monoclinic NaGaSi2N4 (Pc, No. 7) | r2SCAN+rVV10 | volume of the conventional unit cell 170.1 Å³ | number of atoms in the cell 16
rhombohedral CsRb2TlAt4 (R-3m, No. 166) | r2SCAN+rVV10 | volume of the conventional unit cell (hexagonal axes, 24 atoms) 1243 Å³ | volume per atom 51.79 Å³
tetragonal Cu2ZnZrSe4 (I-42m, No. 121) | MACE-MPA-0 (machine-learned potential) | cell volume 382.6 Å³ | number of atoms in the cell 16
orthorhombic Ta3VO10 (Amm2, No. 38) | PET-OMat-S (machine-learned potential) | unit-cell volume 472.5 Å³ | number of formula units Z 2
tetragonal KBa2NiCl3 (P4/mmm, No. 123) | r2SCAN+rVV10 | cell volume 236.0 Å³ | number of atoms in the cell 7
orthorhombic Bi2Cr2Al2O9 (Pbam, No. 55) | PBE+U | unit cell volume 395.1 Å³ | number of atoms in the cell 30
tetragonal Y2MnGa8 (P4/mmm, No. 123) | r²SCAN | volume of the conventional unit cell 203.3 Å³ | number of atoms in the cell 11
orthorhombic Rb2AgNbTe4 (Fddd, No. 70) | r2SCAN+rVV10 | unit-cell volume 2390 Å³ | number of formula units Z 8 | volume per atom 37.35 Å³
tetragonal Zr2IrAl8 (P4/mmm, No. 123) | r²SCAN | cell volume V (11 atoms) 187.6 Å³
tetragonal SnPbTi2O6 (I4mm, No. 107) | LDA (remark: doubtful: it relaxed to a cell whose proportions differ from the given one's by over 8%) | unit cell volume 243.6 Å³ | number of formula units Z 2
Y2MgFe2 (P4/mbm) | r²SCAN | unit-cell volume (Z = 2) 219.1 Å³
TlCaRhI6 (P312) | GGA-PBEsol | cell volume V 348.9 Å³ | number of atoms in the cell 9 | volume per atom 38.76 Å³
RbNa2P (Pmmn) | r²SCAN | cell volume 239.6 Å³ | number of atoms in the cell 8
monoclinic HfSiS3 (P21/m, No. 11) | r2SCAN+rVV10 | conventional cell volume 211.4 Å³ | number of atoms in the cell 10
rhombohedral KScSTe (R3m, No. 160) | GGA-PBE | conventional cell volume (hexagonal axes) 333.7 Å³ | number of atoms in the cell 12
rock salt HfC | revTPSS | conventional cell volume (Z = 4) 99.04 Å³
tetragonal ordered BaPd2Sb0.5As1.5 (P-4m2, No. 115) | r²SCAN | unit-cell volume (10 atoms) 219.7 Å³
rhombohedral Na2SnTeO6 (R3, No. 146) | GGA-PBEsol | unit cell volume (hexagonal axes) 395.7 Å³ | number of atoms in the cell 30
orthorhombic SrCuGe3 (Fmm2, No. 42) | r²SCAN | unit cell volume 399.2 Å³ | number of atoms in the cell 20 | volume per atom 19.96 Å³
Li2InCl5 (I4/m) | LDA | unit cell volume (16 atoms) 328.6 Å³ | volume per atom 20.54 Å³
Bi4SeS2 (C2/m) | rev-vdW-DF2 | cell volume (Z = 2) 407.4 Å³ | volume per atom 29.10 Å³
tetragonal MgCd2HgS4 (I-42m, No. 121) | LDA | unit cell volume 375.3 Å³ | number of formula units Z 2
tetragonal AgScS2 (I-42d, No. 122) | r²SCAN | unit cell volume 386.9 Å³ | number of formula units Z 4
orthorhombic ZnCo2HfO6 (Pna21, No. 33) | r2SCAN+U | unit-cell volume (40 atoms) 409.6 Å³
Ni5IrTe4 (Pm) | r²SCAN | volume of the unit cell 178.6 Å³ | number of formula units Z 1
YTiCoNi (Pmc21) | GGA-PBE | unit-cell volume 134.7 Å³ | number of atoms in the cell 8
GaP | GFN1-xTB (tight binding) | cell volume 180.2 Å³ | number of atoms in the cell 8
orthorhombic TaAu2Pd (Pmmn, No. 59) | PET-OMat-S (machine-learned potential) | unit-cell volume 135.2 Å³ | number of atoms in the cell 8
cubic NaSrAs (F-43m, No. 216) | PBEsol+D3 | volume of the unit cell (Z = 4) 358.8 Å³ | volume per atom 29.90 Å³
CsNbB2O6 (Pmn21) | r²SCAN | volume of the unit cell (Z = 2) 295.6 Å³
tetragonal ordered In0.5Ga0.5As0.5P0.5 (P-4m2, No. 115) | GGA-PBEsol | conventional cell volume (8 atoms) 191.6 Å³ | volume per atom 23.95 Å³
trigonal LuInGa2N4 (P3m1, No. 156) | mBEEF | volume of the conventional unit cell 110.0 Å³ | number of formula units Z 1